Computed values

r²SCAN+rVV10 run on Mg2PbSrO2S2 [P3m1, #156] finished: density = 4.554 g cm⁻³, mean nearest-neighbour (NN) spacing = 2.175 Å, length of lattice vector a = 3.920 Å, c-axis length = 12.04 Å, mean first-shell distance at the Mg site = 1.906 Å
DFT (r2SCAN) run on In4PdY5 [P4/mmm, #123] finished: mean Y Bader volume = 17.9 Å3, mean Pd Bader volume = 28.3 Å3, mean In Bader volume = 34.2 Å3
r²SCAN+rVV10 run on Pu2LiRb3Se6 [C2/m, #12] finished: mean Rb Bader volume = 28.5 Å3, mean Li Bader volume = 4.4 Å3, mean Pu Bader volume = 20.4 Å3, mean Se Bader volume = 38.8 Å3
r²SCAN+U run on NaMnGe2O6 [C2/c], (11-1) surface, ending in NaO over Ge finished: on-site magnetic moment μ of the outermost Mn atoms = 3.28 μB
r²SCAN+rVV10 run on FeLa2Si [R3m, #160] finished: theoretical band gap Eg = 0.00 eV
PBEsol+DMFT run on Ni7PtCoFe3 [Pmm2, #25] finished: highest long-lived on-site d-electron moment in the paramagnetic (PM) phase = 2.598 μB, largest instantaneous d-electron local moment = 2.799 μB
r²SCAN+rVV10 run on Pna21 CdP2(100) on F-43m CdS(110) finished: ideal work of separation = 0.44 J m-2, shortest film–substrate distance = 2.55 Å, potential step due to the interface dipole = -0.60 eV
r²SCAN+rVV10 run on OsSb2O7 [P21/c, #14] finished: highest magnetic moment on any atom = 0.73 μB, μ0M = 0.00 T, energy of the lowest non-ferromagnetic order relative to the ferromagnetic state = -61.5 meV per magnetic atom
r²SCAN+D4 run on trigonal GeSb2Te4 finished: bulk elastic modulus = 31 GPa
r²SCAN+rVV10 run on GaBe2CuTe4 [I-42m, #121] finished: CBM effective mass = 0.37 m0
hybrid DFT (HSE06) run on LiFrPo [P4/nmm, #129], (100) surface plane, 10.3-Å-thick slab finished: surface ionisation energy = 3.98 eV
DFT (r2SCAN) run on W3Mn3B4 [Amm2] finished: bulk elastic modulus = 274 GPa